Nb2FePt (space group P4/mmm) by DFT (r2SCAN) => volume-normalized absorption cross section of a small nanosphere in water (400–700 nm) 11 μm²/μm³, volume-normalized absorption cross section of a small nanosphere in water (700–1350 nm) 3.7 μm²/μm³
Fe3Al4 (space group I4/mmm) by DFT (r2SCAN) => volume-normalized absorption cross section of a small nanosphere in water (400–700 nm) 10 μm²/μm³, volume-normalized absorption cross section of a small nanosphere in water (700–1350 nm) 4.2 μm²/μm³
orthorhombic IrZr (space group Cmcm) by DFT (r2SCAN) => volume-normalized absorption cross section of a small nanosphere in water (400–700 nm) 12 μm²/μm³, volume-normalized absorption cross section of a small nanosphere in water (700–1350 nm) 4.0 μm²/μm³
cubic AgPdY4 (space group F-43m) by DFT (r2SCAN) => volume-normalized absorption cross section of a small nanosphere in water (400–700 nm) 19 μm²/μm³, volume-normalized absorption cross section of a small nanosphere in water (700–1350 nm) 5.6 μm²/μm³
hexagonal Bi2PdSn3Sr3 (space group P-62m) by r2SCAN+rVV10 => volume-normalized absorption cross section of a small nanosphere in water (400–700 nm) 15 μm²/μm³, volume-normalized absorption cross section of a small nanosphere in water (700–1350 nm) 9.7 μm²/μm³
Ag3Bi3SnSe8 (space group R-3m) by r2SCAN+rVV10 => volume-normalized absorption cross section of a small nanosphere in water (400–700 nm) 6.0 μm²/μm³, volume-normalized absorption cross section of a small nanosphere in water (700–1350 nm) 1.1 μm²/μm³
tetragonal Au2GaLa2 (space group P4/mbm) by DFT (r2SCAN) => volume-normalized absorption cross section of a small nanosphere in water (400–700 nm) 22 μm²/μm³, volume-normalized absorption cross section of a small nanosphere in water (700–1350 nm) 5.2 μm²/μm³
tetragonal GePrTi (space group P4/nmm) by DFT (r2SCAN) => volume-normalized absorption cross section of a small nanosphere in water (400–700 nm) 15 μm²/μm³, volume-normalized absorption cross section of a small nanosphere in water (700–1350 nm) 5.7 μm²/μm³
tetragonal CuFePt2 (space group P4/mmm) by DFT (r2SCAN) => volume-normalized absorption cross section of a small nanosphere in water (400–700 nm) 12 μm²/μm³, volume-normalized absorption cross section of a small nanosphere in water (700–1350 nm) 4.3 μm²/μm³
tetragonal MgPd5Y2Zn2 (space group P4/mbm) by DFT (r2SCAN) => volume-normalized absorption cross section of a small nanosphere in water (400–700 nm) 25 μm²/μm³, volume-normalized absorption cross section of a small nanosphere in water (700–1350 nm) 4.3 μm²/μm³
tetragonal AlIr2LaZr (space group I-4m2) by DFT (r2SCAN) => volume-normalized absorption cross section of a small nanosphere in water (400–700 nm) 13 μm²/μm³, volume-normalized absorption cross section of a small nanosphere in water (700–1350 nm) 6.4 μm²/μm³
tetragonal BiSn (space group I-4m2) by r2SCAN+rVV10 => volume-normalized absorption cross section of a small nanosphere in water (400–700 nm) 7.3 μm²/μm³, volume-normalized absorption cross section of a small nanosphere in water (700–1350 nm) 1.3 μm²/μm³
V4Mn3Co (space group Pmmm) by DFT (r2SCAN) => volume-normalized absorption cross section of a small nanosphere in water (400–700 nm) 9.5 μm²/μm³, volume-normalized absorption cross section of a small nanosphere in water (700–1350 nm) 4.3 μm²/μm³
monoclinic Ge4Ni3Pd (space group Pm) by DFT (r2SCAN) => volume-normalized absorption cross section of a small nanosphere in water (400–700 nm) 14 μm²/μm³, volume-normalized absorption cross section of a small nanosphere in water (700–1350 nm) 5.4 μm²/μm³
rhombohedral AgSeY2 (space group R-3m) by r2SCAN+rVV10 => volume-normalized absorption cross section of a small nanosphere in water (400–700 nm) 24 μm²/μm³, volume-normalized absorption cross section of a small nanosphere in water (700–1350 nm) 13 μm²/μm³
tetragonal CSi2W2Y (space group P4/mmm) by DFT (r2SCAN) => volume-normalized absorption cross section of a small nanosphere in water (400–700 nm) 14 μm²/μm³, volume-normalized absorption cross section of a small nanosphere in water (700–1350 nm) 5.6 μm²/μm³